Formula; Space group; Functional; Remark; Result
tetragonal Mn2 Rh1 Ti3; P4/mmm; r2SCAN; doubtful; "unit cell volume (6 atoms) 81.94 Å³; volume per atom 13.66 Å³"
rhombohedral Co2 Ge3 Pt1 Ti3; R32; PBEsol; -; "unit cell volume (hexagonal axes) 373.2 Å³; number of atoms in the cell 27"
RuV2O5; Pmn21; r2SCAN+U; -; "unit cell volume 824.8 Å³; number of formula units Z 10"
Fe2Rh5Ir2; P-1; r2SCAN; -; "unit cell volume (9 atoms) 122.2 Å³; volume per atom 13.58 Å³"
rhombohedral Hg3 In2 S1 Se5; R3; r2SCAN+rVV10; -; "unit cell volume (hexagonal axes) 925.3 Å³; number of formula units Z 3"
monoclinic Cl6 Cr1 Rb2 Ti1; C2; r2SCAN+U+rVV10; -; "unit cell volume (Z = 4) 1043 Å³; volume per atom 26.07 Å³"
tetragonal Co4 Ir3 Pt1; P4mm; optPBE-vdW; -; unit cell volume (Z = 1) 104.4 Å³
perovskite BaSnO3; -; PW91; -; unit cell volume (5 atoms) 73.30 Å³
orthorhombic La2 N3 W1; Immm; r2SCAN; -; "unit cell volume (12 atoms) 192.0 Å³; volume per atom 16.00 Å³"
monoclinic Pb1 S2 Se2 Si1; C2; HSE06; -; "unit cell volume 349.9 Å³; number of atoms in the cell 12; volume per atom 29.16 Å³"
LaMo4Sb12; Im-3; r2SCAN; -; unit cell volume (34 atoms) 909.5 Å³
tetragonal Cu5 P1 Pd1; P4/mmm; PET-OMat-S (machine-learned potential); -; unit cell volume (Z = 1) 92.58 Å³